{"formula": "Ga5AlAs2Sb4", "sg": "P3m1", "xc": "PET-OMAD-S (machine-learned potential)", "unit cell volume (12 atoms) [Å³]": 320.0}
{"formula": "InAlP2", "sg": "P-4m2", "xc": "PET-OMat-S (machine-learned potential)", "unit cell volume [Å³]": 93.70, "number of formula units Z": 1}
{"formula": "RbNa2AuO2", "sg": "Pnnm", "xc": "DFT (PBEsol)", "unit cell volume [Å³]": 225.6, "number of atoms in the cell": 12}
{"formula": "CoW", "sg": "Pm-3m", "xc": "PET-OMat-S (machine-learned potential)", "remark": "not the ground state", "unit cell volume (2 atoms) [Å³]": 27.15}
{"formula": "NaLiB2O4", "sg": "I-4", "xc": "PET-MAD-S 1.6 (machine-learned potential)", "unit cell volume [Å³]": 377.7, "number of atoms in the cell": 48}
{"formula": "HfWTi2C4", "sg": "Pmmm", "xc": "HSE06 hybrid DFT", "unit cell volume (8 atoms) [Å³]": 84.83}
{"formula": "IrRh3P4S4", "sg": "R3", "xc": "MACE-MPA-0 (machine-learned potential)", "unit cell volume (hexagonal axes, Z = 3) [Å³]": 566.4}
{"formula": "ordered ZnSe0.8S0.2", "sg": "R3m", "xc": "HSE06 hybrid DFT", "unit cell volume (hexagonal axes) [Å³]": 675.9, "number of atoms in the cell": 30, "volume per atom [Å³]": 22.53}